Calculated properties

D019 WCo3 [P6_3/mmc] by r2SCAN meta-GGA => S_vib at 50 K 5.2 J/(mol K), S_vib at 100 K 27.2 J/(mol K), S_vib at 200 K 74.4 J/(mol K), S_vib at 298 K 109.2 J/(mol K), S_vib at 600 K 176.0 J/(mol K), S_vib at 1000 K 226.0 J/(mol K)
Sc2Pd9Bi [P4/mmm] by r2SCAN meta-GGA => E above hull 0.0 meV per atom, cohesive energy E_c 4.60 eV/atom, total DOS at the Fermi energy 0.19 per eV per atom, bare electronic specific heat coefficient γ 5.4 mJ/(mol K²), calculated density 10.75 g/cm3, formation energy with SOC -0.647 eV/atom
Nb₂O₅–TiO₂–Ta₂O₅ glass (41.6 mol% Nb₂O₅, 54 mol% TiO₂, 4.4 mol% Ta₂O₅) by r2SCAN+rVV10 (remark: a learned potential made the glass) => vibrational entropy at 300 K 2.24 k_B per atom, zero point energy E_ZP 72.8 meV per atom
Sc4As2SeS [P2/m] by r2SCAN meta-GGA => E above hull 15 meV per atom, cohesive energy E_c 5.23 eV/atom, total DOS at the Fermi energy 0.40 per eV per atom, bare electronic specific heat coefficient γ 7.60 mJ/(mol K²), calculated density 4.61 g/cm3